Simulation summary

Formula	Space group	System	Method	Result
Na4PrEr3S8	R-3m	-	r²SCAN	electron effective mass in the ab plane 0.54 m_e; electron mass parallel to the c-axis 0.83 m_e
lead dioxide	C2/m	(110) slab, thickness t = 8.8 Å	r²SCAN	surface ionization potential (IP) 7.07 eV